Calculated properties

Crystal, Symmetry, System, Functional, Result
Ca2CuGe, P21/m, -, r²SCAN, Cu–Ge nearest-neighbor distance 2.48 Å; Ca–Cu nearest-neighbor distance 2.93 Å
Ge3Si4C3, R3m, under an applied pressure of 3 GPa, GFN1-xTB (tight binding), N(E) within ~0.2 eV of E_F 0.124 states/eV per atom